r2SCAN meta-GGA gives Sr4PdAg2 [C2/m] an average Bader charge of Sr of 1.17 e, an average Bader charge of Pd of -2.08 e and an average Bader charge of Ag of -1.29 e. r²SCAN+rVV10 gives RbLaS2 [R-3m] (for T = 600 K) a phononic part of the thermal conductivity for heat flow along the crystallographic a axis of 1.9 W m-1 K-1, a lattice contribution to the b-axis thermal conductivity of 1.9 W m-1 K-1 and a κ_L,c of 1.1 W m-1 K-1. r²SCANh predicts that rhombohedral Sb2Te3 has a unit-cell parameter a of 4.284 Å and a c-axis length of 32.202 Å. In experiments on it, a = 4.25, c = 30.48 Å (hexagonal). r2SCAN meta-GGA gives kusachiite (Bi2CuO4) a n(O 2p) per atom summed over filled states of 5.0 and an occupied O 2p band center relative to the valence band maximum of -3.45 eV. r2SCAN meta-GGA predicts that RhCuGe2 [Pmc21] has an average QTAIM atomic volume of Rh of 16.6 Å3, an average QTAIM atomic volume of Cu of 12.6 Å3 and an average QTAIM atomic volume of Ge of 15.3 Å3. rVV10 predicts that ordered InTe0.5Se0.5 [Cm] (remark: doubtful: it relaxed to a cell whose proportions differ from the given one's by over 8%) has an electron effective mass m* of 0.14 m0. r2SCAN meta-GGA predicts that Sr(NH2)2 [P21/c] has a V_zz(Sr) of -3.47 ×10²¹ V/m², an EFG asymmetry (Sr) of 0.09, a magnitude of the Sr quadrupole coupling constant of 25.6 MHz and a highest nuclear quadrupole resonance frequency of strontium of 4.26 MHz. r²SCAN+rVV10 with HSE06 band edges predicts that the hydrogen interstitial (H_i) in Tl3SbS3 [R3m] (at the chemical potential limit most favorable to the defect) has a defect formation energy at the valence band maximum (q = +1) of 0.18 eV and a defect formation energy at the valence band maximum (q = -1) of 2.90 eV.